Simulation summary

CuCsO2 (space group Immm, no. 71) by HSE06 hybrid DFT -> calculated band gap 2.90 eV
KNO (space group P2_1/c, no. 14) by r2SCANh -> calculated band gap 3.79 eV